Computed values

crystal & method & W_sep [J m⁻²] & work of adhesion (limited to the metal's work of cohesion) [J m⁻²] & Young's contact angle [°] & film–substrate separation [Å] \\
\hline
film of Bi(0001) on HfN(110) & r2SCAN+rVV10 & 1.33 & 0.62 & 0 & 2.64 \\